Computed values

BaSrYBiO6 [#86] / r²SCAN / magnetic moment per formula unit: 0.00 μB
LiTlBr4 [P21/c] / r²SCAN+rVV10 / magnetic moment per formula unit: 0.00 μB